Formula; Space group; System; Method; Remark; Result; lab value
monoclinic copper diphosphide; P2_1/c; -; DFT (r2SCAN); -; "density 4.35 g cm⁻³; cohesive energy E_c 3.72 eV per atom"; density 4.2 g/cm³ (CuP2 type, 298 K)
monoclinic NaBeSnF7; P2_1/c; -; r2SCAN+rVV10; -; "density 3.49 g cm⁻³; cohesive energy E_c 4.47 eV per atom"; -
monoclinic CaCr2F10; C2; -; r2SCAN+U; -; V/N 15 Å3/atom; -
cubic CaSm3Be; Pm-3m; -; DFT (PBEsol); -; E_g (PBEsol, f bands excluded, Hubbard-I valence) 0.0 eV; -
tetragonal LiCeBr4F; I-4; -; hybrid DFT (HSE06); -; calculated minimum vertical gap between the valence and conduction bands 2.32 eV; -
rhombohedral ordered Mg0.5Zn0.5O; R-3m; +4.5% biaxial strain in the (0001) plane, other dimensions held; PBE+D3(BJ); -; "ΔE vs. the undeformed cell 45.47 meV atom⁻¹; average of the two in-plane principal stresses (tension taken as positive) 15.03 GPa"; -
Sc2AlB2; P63/mmc; -; r2SCAN+rVV10; -; calculated VBM–CBM gap 0.0 eV; -
tetragonal MgZn2S2Se; I-4m2; -; HSE06@PBE; -; calculated E_g (direct) 3.105 eV; -
monoclinic palladium(II) disulfate; P2_1; -; r2SCAN+rVV10; -; "density 3.45 g cm⁻³; decomposition energy (negative if stable) 12 meV atom⁻¹; cohesive energy E_c 4.18 eV per atom"; -
MoSe2, doped with 10^20.6 cm⁻³ Ta, grown at 1100 °C with anion share 0.8; -; -; r2SCAN; -; "log₁₀ of the hole density in cm⁻³ 20.60; acceptor ionisation energy 0.0895 eV; log10 of the solubility limit in cm⁻³ 20.96; supersaturation Δμ -0.243 eV"; -
Ba3Ir4Hg4; I-43m; -; DFT (r2SCAN); -; "density 11.52 g cm⁻³; cohesive energy E_c 3.58 eV per atom; electronic DOS g(E_F) 0.20 per eV per atom"; -
Cu2O; Pn-3m; +1% biaxial strain in the (001) plane; DFT (LDA); -; "ΔE vs. the undeformed cell 0.324 meV atom⁻¹; average of the two in-plane principal stresses (tension taken as positive) 0.433 GPa"; -
BaAl2GeSi; P4/mmm; no spin; DFT (r2SCAN); -; E_f -0.4 eV per atom; -
tetragonal Cr2OsO6; P4_2/mnm; -; r2SCAN+U; -; E_f -1.9 eV per atom; -
AcCdSnH; P3m1; -; r2SCAN+rVV10, averaged at 300 K; -; mean hole effective mass m_h* 0.14 mₑ; -
tetragonal lithium aluminum disulfide; I-42d; -; DFT (r2SCAN); without LO-TO splitting; maximum zone-center phonon frequency (no LO-TO splitting) 441 cm^-1; -